formula  space group  case  functional  remark  result
monoclinic InSn3Bi  P21/m  (010) surface plane, 8.0 Å film  LDA  doubtful: the cells may differ in a second way, such as a distortion that only some of them made, so their differences needn't come from the stated change  WF 4.34 eV
MnNi9Al2  P4/mmm  -  r2SCAN  -  real part ε_1 of the complex permittivity for 633 nm light -8.0; ε″(633 nm) 29
Ba2Au3InSn4  P-4m2  -  r2SCAN  -  reflectivity (450 nm) 52 %; reflectivity (550 nm) 55 %; reflectivity (633 nm) 55 %; reflectivity (650 nm) 55 %
orthorhombic W2RuIr5  Amm2  -  r2SCAN  -  mean Bader charge on tungsten atoms 1.29 e; mean Bader charge on ruthenium atoms -0.03 e; mean Bader charge on iridium atoms -0.51 e
LaSe (100)/V6C5 (0001)  -  -  r2SCAN+rVV10  -  W_sep 2.15 J/m^2; shortest nearest-neighbor distance across the interface 2.36 Å; work function difference (LaSe minus V6C5) -3.19 eV
K2PbPaS4  P2/m  -  HSE06  -  calculated smallest direct gap 2.14 eV
hexagonal Sr3Ca3As4P2  P-62m  mobile holes (h⁺)  r2SCAN with spin–orbit coupling  The undoped crystal's own electrons and holes change the coefficient by 10 μV/K or more up to 10¹⁹ per cm³ at 600 K and up to 10²⁰ at 900 K, and the second set's often at heavier doping and lower temperature too. Those values, of which some even have their sign reversed, hang on the gap, and on giving electrons and holes the same relaxation time. r2SCAN usually makes a gap too narrow. HSE06 gives these bands a gap of 0.65 eV  (S²σ/τ)_max at T = 300 K 4.3 ×10¹⁰ W/(m K² s); (S²σ/τ)_max at T = 600 K 14 ×10¹⁰ W/(m K² s); (S²σ/τ)_max at T = 900 K 24 ×10¹⁰ W/(m K² s)
tetragonal TaZnAl2  P4/mmm  -  HSE06  -  volume per atom 15.4 Å3/atom
orthorhombic Ba4Pd3Pt  Pmm2  -  r2SCAN  -  modulus of rigidity 15.4 GPa; elastic modulus (E) 40.5 GPa; Poisson ratio (ν) 0.31; density ρ 7.28 g cm⁻³; bulk modulus (K) 36.4 GPa; universal anisotropy index (5G_V/G_R + K_V/K_R − 6) 0.25
MgAg2In  Fm-3m  (100) surface, ending in MgIn over 2 Ag and, on the other side, ending in 2 Ag over MgIn  r2SCAN  -  average surface energy 1.00 J/m^2; average tensile surface stress (τ_11 + τ_22)/2 1.4 N/m
β-Ga2O3  C2/m  In on Ga's site next to S on O's site  PBE0  -  binding energy E_b (energy released on pairing) for In(Ga)^{×} + S(O)^{••} → (In(Ga)–S(O))^{••} -0.04 eV; binding energy E_b (energy released on pairing) for In(Ga)^{×} + S(O)^{×} → (In(Ga)–S(O))^{×} -0.10 eV
orthorhombic Bi2O2(BO3)  Cmc21  -  r2SCAN  -  formation energy -1.58 eV per atom